Calculated properties

compound & space group & case & method & remark & result \\
\hline
Al3 Co1 Sc4 & P4/mmm & - & DFT (r2SCAN) & - & ρλ along the worst axis 31.0 ×10⁻¹⁶ Ω m²; spin polarization P of the electric current 24 % \\
S1 Se2 Y2 & Cmcm & electrons & r2SCAN + spin-orbit coupling & The undoped crystal's own electrons and holes change the coefficient by 10 μV/K or more up to 10¹⁸ per cm³ at 900 K, and the second set's often at heavier doping and lower temperature too. Those values hang on the gap, and on giving electrons and holes the same relaxation time. r2SCAN usually makes a gap too narrow. HSE06 gives these bands a gap of 1.27 eV & Seebeck coefficient S at T = 600 K and doping concentration 1e+18 cm⁻³ -516 μV K⁻¹; Seebeck coefficient S at T = 600 K and doping concentration 1e+19 cm⁻³ -320 μV K⁻¹; Seebeck coefficient S at T = 600 K and doping concentration 1e+20 cm⁻³ -142 μV K⁻¹ \\
X2 phase yttrium oxyorthosilicate & - & zirconium atom occupying an yttrium lattice site, site 8f at 0.14 0.12 0.84 & r2SCAN with HSE06 band edges & - & (+/0) level relative to the valence band maximum 5.41 eV; (+/0) level's depth below the conduction band minimum 1.10 eV; (0/-) level relative to the valence band maximum 6.09 eV; (0/-) level's depth below the conduction band minimum 0.42 eV \\
Al1 Cr5 Se8 & F-43m & (111)-oriented surface, terminated by Cr over Al, from the bulk band edges & DFT (r2SCAN) & - & surface electron affinity 3.53 eV \\
Ti6FeSb2 & P-62m & - & DFT (r2SCAN) & - & 3d orbital population per Ti atom (occupied states) 3.0; Ti 3d-band center vs. EF (occupied states) -1.44 eV; 3d orbital population per Fe atom (occupied states) 6.9; Fe 3d-band center vs. EF (occupied states) -2.20 eV; 5s orbital population per Sb atom (occupied states) 1.5; Sb 5s-band center vs. EF (occupied states) -10.46 eV \\
bismuth copper oxysulfide & P4/nmm & electrons & HSE06 + spin-orbit coupling & - & Seebeck coefficient S at T = 900 K and doping concentration 1e+18 cm⁻³ -500 μV K⁻¹; Seebeck coefficient S at T = 900 K and doping concentration 1e+19 cm⁻³ -358 μV K⁻¹; Seebeck coefficient S at T = 900 K and doping concentration 1e+20 cm⁻³ -197 μV K⁻¹; Seebeck coefficient S at T = 900 K and doping concentration 1e+21 cm⁻³ -96 μV K⁻¹ \\
InSiTe & R-3m & - & r2SCAN+rVV10 shifted to the HSE06 gap & - & refractive index n (λ → ∞) 3.13; high-frequency dielectric constant 9.79; refractive index at 589 nm 3.72; Δn (long-wavelength limit) 0.054; birefringence at 589 nm 0.241; direct absorption onset at α = 1 μm⁻¹ 2.04 eV \\
Bi1 Te2 Th3 & P4/mmm & - & r2SCAN+rVV10 & - & bulk modulus B 88 GPa \\
Ge4 La2 Pt3 Zn1 & P-4m2 & - & DFT (r2SCAN) & - & formation energy per atom -0.95 eV atom⁻¹ \\
Pd2Tl & Pnma & - & DFT (r2SCAN) & - & Pd 4d PDOS at EF (states/eV/Pd atom) 0.31; Tl 6s PDOS at EF (states/eV/Tl atom) 0.10; Tl 6p PDOS at EF (states/eV/Tl atom) 0.38 \\
CaSn2S4 & Ama2 & - & r2SCAN+rVV10 & - & NN Sn–S separation 2.39 Å; NN Ca–S separation 2.84 Å \\
Au2 Ca2 Sb1 & Immm & - & r2SCAN+rVV10 & - & real part of the dielectric constant at a wavelength of 633 nm 3.4; ε″(633 nm) 18 \\
KLiAgF6 & P-31c & - & DFT (PBEsol) & doubtful: the average over energy may be far from the value at the Fermi level itself, and can even change the other way & electronic DOS in a window of about ±0.4 eV centered on the Fermi energy 0.608 states/eV per atom \\
Pd3 Pt2 Zn3 & Immm & - & DFT (r2SCAN) & - & C_abs/V of a small sphere in water (400–700 nm) 18 μm²/μm³; C_abs/V of a small sphere in water (700–1350 nm) 5.2 μm²/μm³ \\
Ba2 F3 Lu1 O6 Si2 & P4/mmm & - & r2SCAN+U, at the ground state's structure & - & estimated energy of the trivalent cerium 5d state below the bottom of the conduction band 0.06 eV \\
Co1 P1 Ti1 & Pnma & (010)-oriented surface, 5.3 Å film & DFT (LDA) & - & work function Φ 4.46 eV \\
Ca3Ga3N5 & P-1 & - & hybrid DFT (HSE06) & - & calculated minimum direct band gap 2.91 eV; calculated band gap including spin-orbit coupling 2.91 eV \\
KNiAl2(PO4)3·2H2O & C2/c & - & r2SCAN+U shifted to the HSE06 gap & - & c-axis refractive index at 589 nm 1.56; index of refraction for 589 nm light polarized perpendicular to the bc-plane 1.57; nb(589 nm) 1.60 \\
Ga2 Mn2 Si1 Y2 & C2/m & - & DFT (r2SCAN) & - & electronic DOS in a window of about ±0.2 eV centered on the Fermi energy 0.615 states/eV per atom \\
Fe2 Hg1 Y3 & P4/mmm & - & PET-OMat-S (machine-learned potential) & not the ground state & average volume per atom 21.4 Å³/atom \\
CaSiSe3 & P21/c & - & hybrid DFT (HSE06) & - & calculated minimum direct band gap 2.96 eV; calculated band gap including spin-orbit coupling 2.75 eV \\
C11H15N3O2 & C2/c & - & r2SCAN+rVV10 & - & distance to the convex hull 205 meV/atom; cohesive energy 4.68 eV atom⁻¹; calculated density 1.41 g/cc \\
Ba3Sr3Sb2As4 & P-62m & - & r2SCAN+rVV10 & - & formation energy per atom -1.26 eV atom⁻¹ \\
Au3 Mo1 & I4/mmm & - & r2SCAN-L & - & total magnetic moment per atom 0.29 μB per atom \\
In4 Ir2 Mg1 & R-3m & - & DFT (r2SCAN) & - & ωp 4.82 eV; rms band velocity at the Fermi level 6.79 ×10⁵ m/s; ρ·λ 15.4 ×10⁻¹⁶ Ω m²; minimum unscreened plasma frequency 3.82 eV; maximum Drude plasma frequency 5.25 eV; ρ × λ (best axis) 13.8 ×10⁻¹⁶ Ω m² \\
Mo1 Zn4 Zr1 & F-43m & - & DFT (r2SCAN) & - & interband part of Im ε(ω) at a photon energy of 3 eV 23; interband part of Im ε(ω) at a photon energy of 5 eV 7.2 \\
Al1 O8 V2 Yb1 & C2/m & - & hybrid DFT (HSE06) & - & average volume per atom 12.5 Å³/atom \\
palladous sulfate & C2/c & hydrogen interstitial, in the growth that favours it most & r2SCAN with HSE06 band edges & - & defect formation energy at mid-gap 1.40 eV \\
1T-TaSe2 contact to 1L SnS & - & - & r2SCAN+rVV10 & - & work of adhesion W_adh for rigid separation 0.382 J m-2; interfacial spacing 3.067 Å; WF of the contact 4.827 eV \\
Rh2 Ru4 Ta1 W1 & P4/mmm & - & PET-OMat-S (machine-learned potential) & - & lowest zone-centre optic mode frequency (negative when imaginary) 112.7 cm-1 \\
As1 Ba1 O6 Ru1 & P312 & - & r2SCAN+rVV10 & not the ground state & average volume per atom 14.2 Å³/atom \\
O1 Zr2 & P-3m1 & - & DFT (r2SCAN) & - & L* (CIELAB colour) 77; colour parameter a* 1; CIELAB yellow-blue coordinate b* 5; metric chroma C*ab 5 \\